DFT results

RuSrO₃ (Cmcm) by r²SCAN → largest spin moment within a sphere 1.02 μB, best other order less best altermagnet -58 meV per magnetic atom [measured: RuSrO3 (perovskite, Pnma): ordered moment 1.4 μB (for Ru, neutron diffraction)]
Cr₄MoV₅ (P4/mmm) by r²SCAN → largest spin moment within a sphere 1.70 μB
NpMnKCl₆ (P3̄1c) by r²SCAN+U → largest spin moment within a sphere 4.51 μB
NpBiRb₂S₄ (P2/m) by r²SCAN+rVV10 → largest spin moment within a sphere 3.67 μB
ReUB₄ (Cmmm) by r²SCAN → largest spin moment within a sphere 1.32 μB
Ga₂V₈C₃N₃ (P3̄m1) by r²SCAN → largest spin moment within a sphere 1.19 μB
Sc2CoNi3 (P63/mmc) by r²SCAN → largest spin moment within a sphere 1.68 μB, best other order less best altermagnet -64 meV per magnetic atom
BaCo3(P2O7)2 (P21/c) by r²SCAN+U → largest spin moment within a sphere 2.64 μB, mean spin splitting in the top 1 eV of filled states 0.016 eV, mean spin splitting in the bottom 1 eV of empty states 0.003 eV, best other order less best altermagnet 0.8 meV per magnetic atom